{"formula": "BiCu₃S₄", "sg": "Pmn2₁", "case": "absolute temperature 300 K", "xc": "r2SCAN", "cubic forces at classical thermal displacements percent of harmonic": 26, "four phonon percent of heat carrying phonons scattering": 14, "tunnelling percent of conductivity": 16}
{"formula": "MnRbTe₂", "sg": "I4̄m2", "xc": "r2SCAN+rVV10", "width of hyperbolic range [eV]": 0.00, "mean interband ε2 from 800 to 2500 nm": 6.0}
{"formula": "Cl₆KNaSn₂", "sg": "R3", "xc": "r2SCAN+rVV10", "density [g/cm³]": 2.84, "energy above competing phases [meV/atom]": 50, "cohesive energy [eV/atom]": 3.28}
{"formula": "AgF₆Hg₂Tc", "sg": "P2/m", "xc": "r2SCAN", "magnetisation [T]": 0.18, "spin polarisation at Fermi level [%]": 66}
{"formula": "GeMo₆Si", "sg": "Pm3̄", "xc": "r2SCAN", "absorption of a small sphere in water (400 to 700 nm) [μm²/μm³]": 8.4, "absorption of a small sphere in water (700 to 1350 nm) [μm²/μm³]": 4.3}
{"formula": "Mo₆TiV₁₂", "sg": "P1̄", "xc": "r2SCAN", "site moments (Ti) [μB]": 0.16}
{"formula": "BiCd2SbO6", "sg": "R3", "case": "at 300 K", "xc": "r2SCAN", "median free path (heat carriers) [nm]": 37, "median speed (heat carriers) [km/s]": 2.3, "median lifetime (heat carriers) [ps]": 11}
{"formula": "Au₂InTb₂", "sg": "P4/mbm", "xc": "r2SCAN", "electrons per atom (filled shells, Tb 5d)": 2.2, "band centre from the Fermi level (filled shells, Tb 5d) [eV]": -2.67, "electrons per atom (filled shells, Au 5d)": 9.5, "band centre from the Fermi level (filled shells, Au 5d) [eV]": -5.22, "electrons per atom (filled shells, In 5s)": 1.2, "band centre from the Fermi level (filled shells, In 5s) [eV]": -5.55}
{"formula": "Ag₂TiZr₂", "sg": "Cmmm", "xc": "r2SCAN", "nearest neighbours (Ag–Ag) [Å]": 2.80, "nearest neighbours (Zr–Ti) [Å]": 3.00}
{"formula": "TaPt2Se3Te3", "sg": "P3m1", "xc": "mBEEF", "remark": "doubtful: it includes the strain energy of another functional's geometry", "formation energy [eV/atom]": -0.4}
{"formula": "CaO₃₂Si₈Zn₁₅", "sg": "P1", "xc": "r2SCANh", "formation energy [eV/atom]": -2.3}
{"formula": "CGaTm₃", "sg": "Pm3̄m", "xc": "r2SCAN", "remark": "4f moments left out", "magnetic moment [μB/atom]": 0.0}
{"formula": "B₂CNi₂U", "sg": "I4/mmm", "xc": "r2SCAN", "reflectance (450 nm) [%]": 50, "reflectance (550 nm) [%]": 52, "reflectance (633 nm) [%]": 55, "reflectance (650 nm) [%]": 55}
{"formula": "MgSb₂Sr", "sg": "Pnma", "xc": "r2SCAN+rVV10", "calculated band gap with spin-orbit coupling [eV]": 0.00}
{"formula": "Hf6MnSi2", "sg": "P-62m", "xc": "r2SCAN", "formation energy [eV/atom]": -0.4}
{"formula": "Nb₄Se₈Si", "sg": "R3m", "xc": "r2SCAN shifted to the HSE06 gap", "calculated onset above band gap [eV]": 0.20, "onset of direct absorption at 10 per μm [eV]": 1.61, "direct absorption at 589 nm [per μm]": 29, "efficiency of an ideal solar cell 0.5 μm thick by direct absorption [%]": 24.3}
{"formula": "Al₅Cu₄Rh", "case": "(110)-oriented film, ~9 Å slab cut parallel to the {310} planes of the cubic parent structure", "xc": "WC", "work function [eV]": 4.3}
{"formula": "Ni₇Sb₃", "sg": "C2/m", "xc": "r2SCAN", "permittivity at 633 nm (ε1)": -5.5, "permittivity at 633 nm (ε2)": 18}
{"formula": "C₆Cu₃FeN₆", "sg": "P3̄1m", "xc": "PBEsol", "volume [Å³/atom]": 16}
{"formula": "AcCs₂PaS₄", "sg": "P2/m", "xc": "r2SCAN+rVV10", "states at Fermi level with spin-orbit coupling [per eV per atom]": 0.48}
{"formula": "alpha-Hf₂O₉P₂", "sg": "C2/m", "xc": "r2SCAN", "remark": "without LO-TO splitting", "highest zone-center phonon [cm-1]": 1154}
{"formula": "YRh₂ contact to c-BN(001)", "xc": "r2SCAN", "interface energy [J/m²]": 3.48}
{"formula": "Ba₄O₁₂Ru₃Sr", "sg": "P6₃mc", "xc": "r2SCAN", "energy above hull [meV/atom]": 5, "cohesive energy [eV/atom]": 5.39, "density [g/cm³]": 6.37}
{"formula": "BiMgSbSr₂", "sg": "Cmc2₁", "xc": "HSE06 with spin–orbit coupling", "undoped Seebeck coefficient (600 K) [μV/K]": -228, "undoped Seebeck coefficient (900 K) [μV/K]": -171}